DFT results

BaCdOS (P63mc), bands: hse06, direction: fastest, kelvin: 300, field: 100, length: 50 | ensemble Monte Carlo (on r2SCAN's valleys corrected by HSE06) | peak drift velocity v<sub>p</sub> of electrons: 1.82 10⁷ cm/s | E-field to attain 90% of max. electron velocity: 150 kV/cm | field E<sub>p</sub> at the maximum of the electron velocity-field characteristic: 200 kV/cm | relative decrease in electron velocity between the peak-velocity field and twice that field: 33 % | electron drift velocity at 100 kV/cm: 1.21 10⁷ cm/s | ensemble-averaged electron energy at a field strength of 100 kV/cm: 0.074 eV
Ag<sub>2</sub>SiS<sub>3</sub> (Imm2), bands: hse06, direction: fastest, kelvin: 300, field: 100, length: 50, height: 0.57 | ensemble Monte Carlo (on r2SCAN's valleys corrected by HSE06, with an input set by hand) (remark: with an input chosen by hand) | peak drift velocity v<sub>p</sub> of electrons: 1.80 10⁷ cm/s | E-field to attain 90% of max. electron velocity: 54 kV/cm | electron drift velocity at 100 kV/cm: 1.75 10⁷ cm/s | ensemble-averaged electron energy at a field strength of 100 kV/cm: 0.302 eV | transient electron drift velocity averaged over the initial 50 nm at 100 kV/cm: 2.13 10⁷ cm/s | Monte Carlo electron mobility along the field: 480 cm²/Vs